HfC (100)/CaO (100) was studied in r2SCAN+rVV10, where its minimum distance across the interface d_min equals 2.35 angstrom and its interface dipole barrier equals 2.72 eV.
Within r2SCAN+rVV10, TbHg (110)/HfS2 (0001) is found to have a minimum distance across the interface d_min of 2.65 angstrom and an interface dipole barrier of -1.49 eV.